VB3 (C2/m), (40-1) surface
functional: r2SCAN
work function: 4.77 eV

tetragonal Nb4CuSi (#124), (0 0 1) slab, terminated by a half-occupied layer of CuSi over 4 Nb
functional: r2SCAN
work function: 4.45 eV

orthorhombic Ca3GdTe4 (#47), (1 0 2) slab
functional: r2SCAN
work function: 2.84 eV

Mo6Ag (Fmmm), (010) surface, 4.4 Å film
functional: PBEsol
work function: 4.47 eV

Ta4Au, (001) film, ~11 Å thick ({110} of the parent cubic lattice), outermost Ta replaced by V
functional: BLYP
work function: 3.97 eV

hexagonal NdNiAl (#189), (11-20) slab, terminated by 2 Al over 3 Ni
functional: r2SCAN
work function: 4.02 eV

tetragonal YPt2Cu (#139), (1 0 0) slab, thickness t = 6.1 Å
functional: HSE06
work function: 3.70 eV

rhombohedral Sc2SiTe (#166), (10-10) slab, thickness t = 6.8 Å
functional: LDA
work function: 3.45 eV